DFT results

| compound | space group | method | result |
|---|---|---|---|
| MgRbHF₂ | P4/mmm | r²SCAN shifted to the HSE06 gap | n(0) 1.55; electronic contribution to the dielectric constant 2.39; refractive index at 589 nm 1.56; static electronic birefringence 0.023; Δn at 589 nm 0.026; Abbe coefficient 59 |
| cubic Rb₂Te(110) grown on cubic InP(110) | - | r²SCAN+rVV10 with HSE06 band edges | VBO (Rb₂Te relative to InP) -0.741 eV; CBO (Rb₂Te relative to InP) 0.398 eV |